{"formula": "Fe7Pt6 (01-12) surface", "sg": "R-3m, No. 166", "xc": "DFT (r2SCAN)", "work function [eV]": 4.75}